DFT results

1. orthorhombic CaVO3: DFT (r2SCAN) width of the clear window above the lowest plasmon 1.55 eV, width of the hyperbolic range of photon energy 0.00 eV, chroma C* 15, lightness L* 45.4, redness a* -1, yellowness b* -15